| crystal | method | remark | result |
|---|---|---|---|
| non-crystalline Si0.76Te0.24Ox | r2SCAN with HSE06's shift | a learned potential made the glass | calculated Tauc optical gap 4.138 eV; n at 633 nm 1.625 |
| non-crystalline Se0.32As0.28Ge0.23S0.17 | r2SCAN with HSE06's shift | a learned potential made the glass; this method failed a lab check: Tauc gap, between like materials | calculated Tauc optical gap 1.380 eV |
| amorphous Ta46Si36Hf18 oxide | r2SCAN with HSE06's shift | a learned potential made the glass | calculated Tauc optical gap 4.989 eV; n at 633 nm 1.842 |
| non-crystalline Se0.8Ag0.14Ga0.06 | r2SCAN with HSE06's shift | a learned potential made the glass; this method failed a lab check: Tauc gap, between like materials | calculated Tauc optical gap 0.914 eV |
| non-crystalline Se0.58Si0.25Sb0.1As0.07 | r2SCAN with HSE06's shift | a learned potential made the glass; this method failed a lab check: Tauc gap, between like materials | calculated Tauc optical gap 1.817 eV |
| non-crystalline Se0.43Sb0.36Ge0.21 | r2SCAN with HSE06's shift | a learned potential made the glass; this method failed a lab check: Tauc gap, between like materials | calculated Tauc optical gap 0.587 eV |
| amorphous Si60Y40 oxide | r2SCAN with HSE06's shift | a learned potential made the glass | calculated Tauc optical gap 6.39 eV; n at 633 nm 1.704 |
| non-crystalline Ta0.88Zr0.12O2.44 | r2SCAN with HSE06's shift | a learned potential made the glass | calculated Tauc optical gap 4.663 eV; n at 633 nm 2.121 |